Simulation summary

CrMnCoGa [F-43m] was studied in DFT-r2SCAN, where its reflectance at 450 nm equals 45 %, its reflectance at 550 nm equals 52 %, its reflectance at 633 nm equals 46 % and its reflectance at 650 nm equals 46 %.
intermetallic LaPd2In5 [Immm] was studied in DFT-r2SCAN, where its reflectance at 450 nm equals 59 %, its reflectance at 550 nm equals 62 %, its reflectance at 633 nm equals 63 % and its reflectance at 650 nm equals 63 %.
ThAsSe [P4/nmm] was studied in DFT-r2SCAN, where its reflectance at 450 nm equals 33 %, its reflectance at 550 nm equals 25 %, its reflectance at 633 nm equals 27 % and its reflectance at 650 nm equals 28 %.
Within DFT-r2SCAN, intermetallic PtCu5Au4 [P4/mmm] is found to have a reflectance at 450 nm of 54 %, a reflectance at 550 nm of 63 %, a reflectance at 633 nm of 65 % and a reflectance at 650 nm of 67 %.
Within DFT-r2SCAN, magnesium ruthenium silicide (MgRu3Si2) [P4/mmm] is found to have a reflectance at 450 nm of 42 %, a reflectance at 550 nm of 37 %, a reflectance at 633 nm of 32 % and a reflectance at 650 nm of 33 %.
intermetallic LaAgIn [Imm2] was studied in DFT-r2SCAN, where its reflectance at 450 nm equals 46 %, its reflectance at 550 nm equals 57 %, its reflectance at 633 nm equals 57 % and its reflectance at 650 nm equals 57 %.
Within DFT-r2SCAN, intermetallic Sr4YIn5 [P4/mmm] is found to have a reflectance at 450 nm of 62 %, a reflectance at 550 nm of 58 %, a reflectance at 633 nm of 61 % and a reflectance at 650 nm of 61 %.
Within DFT-r2SCAN, intermetallic CoPd2Cu [R-3m] is found to have a reflectance at 450 nm of 63 %, a reflectance at 550 nm of 66 %, a reflectance at 633 nm of 66 % and a reflectance at 650 nm of 66 %.